Simulation summary

| Crystal | Symmetry | Theory | Remark | Enthalpy of formation [eV per atom] |
|---|---|---|---|---|
| CdPbSSe | R3m | r2SCAN meta-GGA | - | -0.58 |
| ReNiB₂ | No. 38 | TM | - | -0.26 |
| NiSnF4 | P-1 | r2SCAN+U | - | -2.34 |
| PtAgZn₄ | No. 12 | r2SCAN meta-GGA | - | -0.23 |
| TaW₂Ti₄Nb₂ | No. 12 | r2SCAN meta-GGA | - | 0.02 |
| Mg₃HgO₄ | No. 25 | r2SCAN+D3(BJ) | doubtful: it includes the strain energy of another functional's geometry | -2.20 |
| Tb₃O₂(SeO₃)₂Cl | No. 62 | r2SCAN meta-GGA | - | -2.60 |
| Ag₂InBS₄ | No. 82 | HSE06 hybrid DFT | - | -0.44 |
| Li2Sr3B26 | Cmmm | r2SCAN meta-GGA | - | -0.39 |
| Mn₂VSi | No. 216 | DFT-LDA | - | -0.25 |
| Ge₃Ir₂Te₃ | No. 148 | r2SCAN+rVV10 | - | -0.40 |
| LiTaCoIn | No. 216 | r2SCAN meta-GGA | - | -0.08 |
| TaNiPt₂ | No. 59 | r2SCAN meta-GGA | - | -0.70 |
| V₂WS₆ | No. 12 | r2SCAN+rVV10 | - | -0.90 |
| Zr₄Ga₂CN | No. 164 | PET-MAD-S 1.6 (machine-learned potential) | - | -1.07 |
| CuGaCl4 | I-4 | r2SCAN meta-GGA | - | -1.10 |
| RaMo₃O₁₀ | No. 14 | r2SCANh | - | -2.31 |
| RhCu₂ | No. 8 | r2SCAN meta-GGA | - | 0.05 |
| Cd4SSeTe2 | I-42m | vdW-DF-C09 | - | -0.44 |
| CdClI | No. 12 | DFT-LDA | doubtful: it includes the strain energy of another functional's geometry | -1.05 |
| Sr₂TaNbN₂O₄ | No. 100 | MS1 | doubtful: it includes the strain energy of another functional's geometry | -2.40 |
| PrScOS₂ | No. 129 | DFT (PBEsol) | - | -2.52 |
| Au₂ZnAl | No. 8 | r2SCAN meta-GGA | - | -0.28 |
| LiFeBr₄ | No. 65 | rSCAN | doubtful: it includes the strain energy of another functional's geometry | -1.10 |